According to r2SCAN+rVV10, Li3AuSe2 (space group R-3c) has a unit cell volume (hexagonal axes, 36 atoms) of 692.3 Å³ and a volume per atom of 19.23 Å³. According to DFT (PBEsol), MnFe2Ni3 (space group P2/m) has a unit cell volume (6 atoms) of 64.66 Å³. According to MACE-MPA-0+D3(BJ) (machine-learned potential), In4P3As (space group R3m) has a unit cell volume (hexagonal axes) of 638.1 Å³ and a number of formula units Z of 3. According to DFT (PBEsol), YPd6Ga (space group P4/mmm) has a unit-cell volume (Z = 1) of 124.5 Å³ and a volume per atom of 15.56 Å³. According to DFT-LDA, hexagonal PtSn has a cell volume V of 79.25 Å³ and a number of atoms in the cell of 4. According to SevenNet-l3i5 (machine-learned potential), Ti4FeZn (space group P4/mmm) has a cell volume V of 92.27 Å³ and a number of formula units Z of 1. At the MS-B86bl level, LiKSSe4 (space group I-4) shows a conventional cell volume of 473.3 Å³ and a number of atoms in the cell of 14. At the WC level, Li2TlCl3 (space group P-4m2) shows a unit cell volume of 138.4 Å³ and a number of formula units Z of 1. According to r2SCAN+rVV10, Ag8CoSn3Te4S8 (space group Fmm2) has a conventional cell volume of 2471 Å³, a number of formula units Z of 4 and a volume per atom of 25.74 Å³. At the r2SCAN+U level, BaFeO4 (space group Pnma) shows a unit-cell volume of 364.1 Å³ and a number of atoms in the cell of 24. At the DFT (PBEsol) level, CsCu2Cl2I (space group P21/m) shows a cell volume (Z = 2) of 333.4 Å³. According to DFT (PBE), VMoS5 (space group I4mm) has a unit cell volume (Z = 2) of 426.9 Å³. At the r2SCAN meta-GGA level, ThCr2Si2-type LaCo2P2 shows a unit cell volume (10 atoms) of 159.5 Å³. According to DFT (PBEsol), La2Pd2In (space group P4/mbm) has a cell volume of 238.6 Å³ and a number of formula units Z of 2. At the r2SCAN meta-GGA level, Pr2Cu2GeSn (space group P-6m2) shows a conventional cell volume (6 atoms) of 139.1 Å³. At the revPBE level, KH3Se2O6 (potassium trihydrogen selenite) (space group Pbcn) shows a volume of the unit cell (48 atoms) of 839.0 Å³.